Computed values

When Li₄BaTe₃ (space group P4/mmm) is calculated with DFT-PBEsol, the total spin moment is 0.00 μB per formula unit. We ran DFT (r2SCAN) on Ba5Si3 (space group P4/ncc) and found that its total spin moment is 0.18 μB per formula unit. When Mn₂PAs (space group P-6m2) is calculated with DFT (LDA) (remark: other calculations of this phase find no net moment), the total spin moment is 4.47 μB per formula unit. We ran r2SCAN+rVV10 on Li2ZnS2 (space group P3m1) and found that its total spin moment is 0.00 μB per formula unit.